When rhombohedral NiPS<sub>3</sub> (R-3, #148) is calculated with r²SCAN+rVV10, the mean atoms-in-molecules (AIM) charge on Ni is 0.85 e, the mean atoms-in-molecules (AIM) charge on P is 1.19 e and the mean atoms-in-molecules (AIM) charge on S is -0.68 e.

We ran r²SCAN+rVV10 on CsTlMgBr4 (P21/m) and found that its mean atoms-in-molecules (AIM) charge on Cs is 0.86 e, its mean atoms-in-molecules (AIM) charge on Tl is 0.70 e, its mean atoms-in-molecules (AIM) charge on Mg is 1.68 e and its mean atoms-in-molecules (AIM) charge on Br is -0.81 e.

When monoclinic SnCl<sub>4</sub>·8H<sub>2</sub>O (C2/c, #15) is calculated with r²SCAN+rVV10, the mean atoms-in-molecules (AIM) charge on Sn is 2.32 e, the mean atoms-in-molecules (AIM) charge on O is -1.27 e, the mean atoms-in-molecules (AIM) charge on H is 0.64 e and the mean atoms-in-molecules (AIM) charge on Cl is -0.62 e.

When orthorhombic Zr<sub>5</sub>Ga (Cmmm, #65) is calculated with r2SCAN, the mean atoms-in-molecules (AIM) charge on Zr is 0.31 e and the mean atoms-in-molecules (AIM) charge on Ga is -1.54 e.

When Ta5VW6 (Immm) is calculated with r2SCAN, the mean atoms-in-molecules (AIM) charge on Ta is 0.67 e, the mean atoms-in-molecules (AIM) charge on V is 0.83 e and the mean atoms-in-molecules (AIM) charge on W is -0.70 e.

When monoclinic Cs<sub>3</sub>CmF<sub>6</sub> (P2<sub>1</sub>/c, #14) is calculated with r2SCAN, the mean atoms-in-molecules (AIM) charge on Cs is 0.92 e, the average Bader charge of Cm is 2.27 e and the mean atoms-in-molecules (AIM) charge on F is -0.84 e.

We ran r²SCAN+rVV10 on C11H15CuN3O5 (P-1) and found that its mean atoms-in-molecules (AIM) charge on N is -1.31 e, its mean atoms-in-molecules (AIM) charge on H is 0.25 e, its mean atoms-in-molecules (AIM) charge on Cu is 1.18 e, its mean atoms-in-molecules (AIM) charge on C is 0.48 e and its mean atoms-in-molecules (AIM) charge on O is -1.25 e.

We ran r²SCAN+rVV10 on InBr2Cl (Cm) and found that its mean atoms-in-molecules (AIM) charge on In is 1.60 e, its mean atoms-in-molecules (AIM) charge on Br is -0.50 e and its mean atoms-in-molecules (AIM) charge on Cl is -0.60 e.

When Bi2ScS4Br (C2/m) is calculated with r²SCAN+rVV10, the mean atoms-in-molecules (AIM) charge on Bi is 1.40 e, the mean atoms-in-molecules (AIM) charge on Sc is 1.88 e, the mean atoms-in-molecules (AIM) charge on S is -1.01 e and the mean atoms-in-molecules (AIM) charge on Br is -0.62 e.

We ran r²SCAN+rVV10 on rhombohedral Rb<sub>3</sub>La<sub>3</sub>NpS<sub>8</sub> (R-3m, #166) and found that its mean atoms-in-molecules (AIM) charge on Rb is 0.81 e, its mean atoms-in-molecules (AIM) charge on La is 1.93 e, its mean atoms-in-molecules (AIM) charge on Np is 2.06 e and its mean atoms-in-molecules (AIM) charge on S is -1.29 e.

We ran r²SCAN+rVV10 on triclinic C<sub>17</sub>H<sub>13</sub>FO<sub>2</sub> (P-1, #2) and found that its mean atoms-in-molecules (AIM) charge on C is 0.10 e, its mean atoms-in-molecules (AIM) charge on H is 0.11 e, its mean atoms-in-molecules (AIM) charge on O is -1.18 e and its mean atoms-in-molecules (AIM) charge on F is -0.70 e.

When hexagonal Pd<sub>6</sub>Ge<sub>2</sub>S (P-62m, #189) is calculated with r2SCAN, the mean atoms-in-molecules (AIM) charge on Pd is -0.07 e, the mean atoms-in-molecules (AIM) charge on Ge is 0.47 e and the mean atoms-in-molecules (AIM) charge on S is -0.50 e.

When monoclinic BaLa<sub>2</sub>F<sub>8</sub> (C2/m, #12) is calculated with r2SCAN, the mean atoms-in-molecules (AIM) charge on Ba is 1.74 e, the mean atoms-in-molecules (AIM) charge on La is 2.39 e and the mean atoms-in-molecules (AIM) charge on F is -0.81 e.

When tetragonal ErVO<sub>4</sub> (I4<sub>1</sub>/amd, #141) is calculated with r2SCAN, the mean atoms-in-molecules (AIM) charge on Er is 2.28 e, the mean atoms-in-molecules (AIM) charge on V is 2.27 e and the mean atoms-in-molecules (AIM) charge on O is -1.14 e.

When monoclinic Y<sub>2</sub>PdGa<sub>2</sub> (C2/m, #12) is calculated with r2SCAN, the mean atoms-in-molecules (AIM) charge on Y is 1.65 e, the mean atoms-in-molecules (AIM) charge on Pd is -1.37 e and the mean atoms-in-molecules (AIM) charge on Ga is -0.96 e.

We ran r2SCAN on tetragonal MgTiPd (P4/nmm, #129) and found that its mean atoms-in-molecules (AIM) charge on Mg is 1.17 e and its mean atoms-in-molecules (AIM) charge on Pd is -1.92 e.

We ran r²SCAN+U on Ba2V5O9 (P4/mmm) and found that its mean atoms-in-molecules (AIM) charge on Ba is 1.58 e, its mean atoms-in-molecules (AIM) charge on V is 1.67 e and its mean atoms-in-molecules (AIM) charge on O is -1.28 e.

When tetragonal BaCe<sub>2</sub>ZnS<sub>5</sub> (I4/mcm, #140) is calculated with r2SCAN, the mean atoms-in-molecules (AIM) charge on Ba is 1.54 e, the mean atoms-in-molecules (AIM) charge on Ce is 1.87 e, the mean atoms-in-molecules (AIM) charge on Zn is 0.94 e and the mean atoms-in-molecules (AIM) charge on S is -1.24 e.

When rhombohedral Y<sub>3</sub>O<sub>3</sub>S (R-3, #148) is calculated with r2SCAN, the mean atoms-in-molecules (AIM) charge on Y is 2.06 e, the mean atoms-in-molecules (AIM) charge on O is -1.46 e and the mean atoms-in-molecules (AIM) charge on S is -1.49 e.

We ran r2SCAN on orthorhombic Y<sub>2</sub>Co<sub>3</sub> (Cmce, #64) and found that its mean atoms-in-molecules (AIM) charge on Y is 1.51 e and its mean atoms-in-molecules (AIM) charge on Co is -1.01 e.

We ran r²SCAN+rVV10 on monoclinic C<sub>10</sub>H<sub>10</sub>Cu<sub>2</sub>O<sub>12</sub> (P2<sub>1</sub>/c, #14) and found that its mean atoms-in-molecules (AIM) charge on Cu is 1.29 e, its mean atoms-in-molecules (AIM) charge on H is 0.53 e, its mean atoms-in-molecules (AIM) charge on C is 0.70 e and its mean atoms-in-molecules (AIM) charge on O is -1.24 e.

When hexagonal LaNi<sub>2</sub>In<sub>3</sub> (P6/mmm, #191) is calculated with r2SCAN, the mean atoms-in-molecules (AIM) charge on La is 1.45 e, the mean atoms-in-molecules (AIM) charge on Ni is -0.58 e and the mean atoms-in-molecules (AIM) charge on In is -0.10 e.

When tetragonal La<sub>3</sub>Au<sub>2</sub> (P4/mbm, #127) is calculated with r2SCAN, the mean atoms-in-molecules (AIM) charge on La is 1.10 e and the mean atoms-in-molecules (AIM) charge on Au is -1.64 e.

When Y7Co6Sn23 (P-3m1) is calculated with r2SCAN, the mean atoms-in-molecules (AIM) charge on Y is 1.57 e, the mean atoms-in-molecules (AIM) charge on Co is -0.62 e and the mean atoms-in-molecules (AIM) charge on Sn is -0.31 e.

We ran r²SCAN+U on VSb(PO4)2 (P21/m) and found that its mean atoms-in-molecules (AIM) charge on V is 2.04 e, its mean atoms-in-molecules (AIM) charge on Sb is 2.14 e, its mean atoms-in-molecules (AIM) charge on P is 3.87 e and its mean atoms-in-molecules (AIM) charge on O is -1.49 e.

When orthorhombic K<sub>2</sub>LaCdF<sub>8</sub> (Pmmm, #47) is calculated with r2SCAN, the mean atoms-in-molecules (AIM) charge on K is 0.90 e, the mean atoms-in-molecules (AIM) charge on La is 2.38 e, the mean atoms-in-molecules (AIM) charge on Cd is 1.54 e and the mean atoms-in-molecules (AIM) charge on F is -0.71 e.

We ran r2SCAN on orthorhombic ZrTa<sub>3</sub>Ru<sub>4</sub> (Pmmm, #47) and found that its mean atoms-in-molecules (AIM) charge on Zr is 1.51 e, its mean atoms-in-molecules (AIM) charge on Ta is 1.19 e and its mean atoms-in-molecules (AIM) charge on Ru is -1.27 e.

When tetragonal Ti<sub>2</sub>PtZn<sub>2</sub> (I4/mmm, #139) is calculated with r2SCAN, the mean atoms-in-molecules (AIM) charge on Ti is 1.23 e, the mean atoms-in-molecules (AIM) charge on Pt is -1.46 e and the mean atoms-in-molecules (AIM) charge on Zn is -0.49 e.

When monoclinic SrRu<sub>2</sub>O<sub>8</sub> (C2/c, #15) is calculated with r2SCAN, the mean atoms-in-molecules (AIM) charge on Sr is 1.74 e, the mean atoms-in-molecules (AIM) charge on Ru is 2.30 e and the mean atoms-in-molecules (AIM) charge on O is -0.79 e.

When rhombohedral Sc<sub>2</sub>Au<sub>4</sub>ZnIn (R-3m, #166) is calculated with r2SCAN, the mean atoms-in-molecules (AIM) charge on Sc is 1.67 e, the mean atoms-in-molecules (AIM) charge on Au is -1.06 e, the mean atoms-in-molecules (AIM) charge on Zn is 0.46 e and the mean atoms-in-molecules (AIM) charge on In is 0.46 e.

We ran r2SCAN on tetragonal SrNi<sub>2</sub>Al<sub>9</sub> (I4<sub>1</sub>/amd, #141) and found that its mean atoms-in-molecules (AIM) charge on Sr is 1.28 e, its mean atoms-in-molecules (AIM) charge on Ni is -2.66 e and its mean atoms-in-molecules (AIM) charge on Al is 0.45 e.

We ran r2SCAN on Y5ScPd6 (Immm) and found that its mean atoms-in-molecules (AIM) charge on Y is 1.65 e, its mean atoms-in-molecules (AIM) charge on Sc is 1.59 e and its mean atoms-in-molecules (AIM) charge on Pd is -1.64 e.